Calculated properties

- ZnZr4C3 in P63/mmc, no. 194: DFT (r2SCAN) E_form -0.82 eV per atom
- AlB6As7 in R3, no. 146: hybrid DFT (HSE06) E_form -0.10 eV per atom
- C14H32Br6P2Se in P-1, no. 2: r2SCAN+rVV10 E_form -0.23 eV per atom
- WZr2N4 in P63/m, no. 176: DFT (r2SCAN) E_form -1.32 eV per atom
- La2NiSnO6 in P4/mmm: revTPSS (remark: doubtful: it includes the strain energy of another functional's geometry) E_form -2.29 eV per atom
- Gd2ZrO5 in Cmcm: DFT (r2SCAN) E_form -3.70 eV per atom
- AlCrMnB2 in C2/m, no. 12: DFT (LDA) (remark: doubtful: it includes the strain energy of another functional's geometry) E_form -0.52 eV per atom
- L12 Ni3Cr in Pm-3m, no. 221: WC (remark: doubtful: it includes the strain energy of another functional's geometry) E_form -0.02 eV per atom